[r2SCAN meta-GGA] MgGaAlS₄ in Imma, no. 74: electron Fröhlich coupling constant = 0.628, polaronic binding energy of a conduction electron = 31 meV, polaron mass for electrons = 0.21 m_e, valence-band Fröhlich constant = 1.35, hole polaron stabilization energy = 68 meV, hole polaron effective mass = 0.98 m_e